First-principles data

Formula, Symmetry, Theory, Result
Co4P4Te3Se, Pc, PBEsol, unit cell volume 380.2 Å³; number of formula units Z 2
ordered Hf0.5Ti0.5O2, I-4m2, MACE-MPA-0 (machine-learned potential), unit cell volume 156.2 Å³; number of atoms in the cell 12
Sc2ZnCoGa4, Amm2, MACE-MPA-0 (machine-learned potential), unit cell volume 258.4 Å³; number of atoms in the cell 16; volume per atom 16.15 Å³
ordered PbHf0.5Ti0.5O3, Pmm2, PBEsol, unit cell volume (10 atoms) 134.1 Å³
CdI2-type FeI2, -, r2SCAN+rVV10, unit cell volume (Z = 1) 95.01 Å³
Cu9O2(PO4)4(OH)2, P-1, r2SCAN, unit cell volume 376.2 Å³; number of formula units Z 1; volume per atom 10.75 Å³
ordered In0.25Ga0.5Al0.25As, P-4m2, LDA, unit cell volume 188.1 Å³; number of atoms in the cell 8
Li3F2Cl, P-3m1, MS1, unit cell volume 65.25 Å³; number of atoms in the cell 6
WTe2, R3m, vdW-DF2, "unit cell volume (hexagonal axes, Z = 3) 271.6 Å³; volume per atom 30.18 Å³"
Zr3PbC, Cmcm, PBEsol, unit cell volume (20 atoms) 379.8 Å³; volume per atom 18.99 Å³
spinel CuAl5S8, -, PET-OMat-S+D3(BJ) (machine-learned potential), unit cell volume 968.5 Å³; number of atoms in the cell 56
Y2ZrN3, P-3m1, r2SCAN, unit cell volume 81.66 Å³; number of formula units Z 1; volume per atom 13.61 Å³
V9N4, R-3m, r2SCAN, unit cell volume (hexagonal axes) 831.5 Å³; number of atoms in the cell 78; volume per atom 10.66 Å³
HfGe2SiO8, Pm, PBEsol, unit cell volume (12 atoms) 117.2 Å³; volume per atom 9.770 Å³
La3FeAl2O9, Cmmm, r2SCAN, unit cell volume 337.1 Å³; number of atoms in the cell 30
wurtzite LiCl, -, r2SCAN+rVV10, unit cell volume (Z = 2) 80.28 Å³
YInSTe, R3m, N12-SX, unit cell volume (hexagonal axes) 372.9 Å³; number of atoms in the cell 12
ordered In0.2Al0.8P0.8Sb0.2, R3m, PBEsol, unit cell volume (hexagonal axes) 689.6 Å³; number of atoms in the cell 30
RuCoPbO6, P312, CHGNet 0.3.0 (machine-learned potential), unit cell volume 117.8 Å³; number of formula units Z 1; volume per atom 13.09 Å³
ordered Hf0.5Zr0.5N, P-3m1, r2SCAN, unit cell volume 49.07 Å³; number of atoms in the cell 4
YNbC2, P-6m2, r2SCAN, unit cell volume (Z = 1) 54.24 Å³
Mo2CrTiN4, P-3m1, BLYP, unit cell volume 79.86 Å³; number of atoms in the cell 8; volume per atom 9.982 Å³
SrCdO2, P63mc, r2SCAN, unit cell volume 135.8 Å³; number of formula units Z 2
Hg4Mg5ZnS4Te6, Pm, SevenNet-l3i5+D3(BJ) (machine-learned potential), unit cell volume 584.3 Å³; number of atoms in the cell 20; volume per atom 29.22 Å³
FeCo3Pt, P21/m, PBEsol, unit cell volume 116.6 Å³; number of atoms in the cell 10; volume per atom 11.66 Å³
BaNi3, R-3m, r2SCAN+rVV10, "unit cell volume (hexagonal axes, 12 atoms) 226.7 Å³"
Rb3LiI4, Pm-3m, PET-OMAD-S (machine-learned potential), unit cell volume (8 atoms) 355.2 Å³
MgCuO2, P3m1, PBEsol, unit cell volume 92.19 Å³; number of formula units Z 2; volume per atom 11.52 Å³
ordered Ta0.5Nb3.5Al0.5Ga0.5Ge, P1, PET-MAD-S 1.6 (machine-learned potential), unit cell volume 204.5 Å³; number of atoms in the cell 12
CeIrH4, C2/c, r2SCAN, unit cell volume 258.0 Å³; number of formula units Z 4
SnGe2C2, Imm2, PBEsol, unit cell volume 318.1 Å³; number of formula units Z 4
Heusler Ni2ZrAl, -, revTPSS, unit cell volume (Z = 4) 222.7 Å³